formula, symmetry, system, theory, computed band gap bowing parameter [eV]
Cu₂HgSiSe₂.₅S₁.₅, Pmn2₁, randomly mixed alloy, HSE06 hybrid DFT, 0.02